Q: What does r2SCAN give for Al2Ni5Ti (space group I4/mmm, #139)?
A: The maximum ρλ over the transport axes is 26.5 ×10⁻¹⁶ Ω m².

Q: What does r2SCAN give for Zn4HfSc3 (space group P4/mmm, #123)?
A: The shortest Hf–Zn bond length is 2.86 Å and the shortest Sc–Zn bond length is 2.87 Å.

Task: estimate the r2SCAN result for the a-Hf0.6Sm0.4O1.8/GaN interface (remark: a learned potential made the glass).
Answer: dielectric film density 8.362 g cm⁻³ and ε∞ of the gate dielectric 4.067

Task: estimate the r2SCAN+rVV10 result for SnMnCu2Te4 (space group I-42m, #121).
Answer: average Bader charge of Cu 0.21 e, average Bader charge of Mn 0.93 e, average Bader charge of Sn 0.77 e and average Bader charge of Te -0.53 e